orthorhombic HfPtAu2 (Pmmn) was studied in r2SCAN, where its N(EF) with SOC equals 0.42 per eV per atom. Ti2Mo2Ru (I4/mmm) was studied in PET-OMat-S (machine-learned potential) (remark: without LO-TO splitting), where its highest-frequency Γ mode without LO–TO splitting equals 328 cm⁻¹. Within r2SCAN+rVV10, LaPd2Bi2 (P4/nmm) is found to have a plasma energy of 3.80 eV, a vF,rms of 5.61 ×10⁵ m/s, a resistivity–mean free path product (ρλ) of 21.0 ×10⁻¹⁶ Ω m², a min. plasma freq. of 3.17 eV, a ħω_p (max) of 4.07 eV and a ρ0λ along the best axis of 18.2 ×10⁻¹⁶ Ω m². Within r2SCAN+rVV10, SnTe5 (P2/m) is found to have a calculated electronic band gap of 0.00 eV. Within r2SCAN0, Sn2P2S6 (Pc) (remark: it relaxed far from the starting structure) is found to have an enthalpy of formation of -0.42 eV per atom. monoclinic Ti3Mn5Al (C2/m) was studied in r2SCAN, where its volumetric mass density equals 5.71 g/cm3, its cohesive energy per atom equals 3.92 eV per atom and its total DOS at the Fermi energy equals 0.77 per eV per atom. Within r2SCAN, Ti2Fe3As2 (R3m) is found to have a highest polar LO phonon frequency of 389 cm⁻¹. Within r2SCAN, a (1 0 0)-oriented tetragonal AgSO4 surface (I-4) (8.8-Å-thick slab) is found to have a mean NN distance of 1.598 angstrom, a separation of the film's two opposite outermost atomic planes of 7.526 angstrom and a shortest nearest-neighbor distance of 1.468 angstrom. Within r2SCAN+rVV10, monoclinic TlNbCl6 (C2/c) is found to have a hull distance of 0.0 meV atom⁻¹, a cohesive energy per atom of 3.66 eV per atom, a volumetric mass density of 4.12 g/cm3 and a formation energy with SOC of -1.508 eV per atom. Within r2SCAN, hexagonal Ce5Sn3 (P63/mcm) is found to have a spontaneous magnetization of 0.36 T and a P(EF) of 95 %. Within r2SCAN+rVV10 with HSE06 band edges, Pnnm CaCl2(110) on P4/nmm LaCuOS(101) is found to have a valence band offset Ev(CaCl2) − Ev(LaCuOS) of -2.09 eV and a conduction band offset Ec(CaCl2) − Ec(LaCuOS) of 2.10 eV. tetragonal ScRh2Cu (P4/mmm) was studied in r2SCAN, where its imaginary dielectric function ε2 (interband only) at 3 eV equals 21 and its imaginary dielectric function ε2 (interband only) at 5 eV equals 9.0. Y2CoIr2 (Immm) was studied in r2SCAN, where its absolute value of the spin moment μS at the Co site (SOC included) equals 1.96 Bohr magnetons and its absolute value of the spin moment μS at the Ir site (SOC included) equals 0.22 Bohr magnetons. Within a learned potential, amorphous La56Si35Ti9 oxide is found to have a specific mass of 4.915 g/cm3, a total atom concentration of 67.399 atoms/nm³ and a mean cationic coordination number of 6.000. Within r2SCAN shifted to the HSE06 gap, monoclinic NaCuRe2O8 (C2/m) is found to have a calculated E_onset − Eg of 0.06 eV, a direct-transition absorption onset at α = 10 × 10⁴ cm⁻¹ of 2.48 eV, a coefficient of direct absorption for 589 nm light of 0.00 per μm and an ideal solar cell efficiency for a 0.5 μm thick absorber with direct absorption only of 17.9 %. Within r2SCAN+rVV10, monoclinic Ag2ZnSnTeS3 (Cm) is found to have a volumetric mass density of 5.30 g/cm3, a ΔE vs. competing phases of 78 meV atom⁻¹ and a cohesive energy per atom of 3.27 eV per atom.